PBEsol predicts that Mg$_{2}$RuGe (P6$_{3}$/mmc) has an intrinsic (phonon-limited) resistivity along the easy transport direction at 300 K of 25.73 micro-ohm cm, a ratio of the resistivity along the least conductive direction to that along the most conductive of 2.06, a resistivity due to phonon scattering at 77 K, calculated with Ziman's formula of 5.86 micro-ohm cm, a temperature coefficient of the phonon-limited resistivity at 300 K of 0.353 % per K, a Drude transport lifetime τ$_{tr}$ at T = 300 K of 6.6 fs and a PBEsol plasma energy of 4.88 eV.
r2SCAN predicts that LiLa$_{2}$Ni$_{4}$Ge$_{3}$ (P$\bar{4}$m2) has an intrinsic (phonon-limited) resistivity along the easy transport direction at 300 K of 56.09 micro-ohm cm.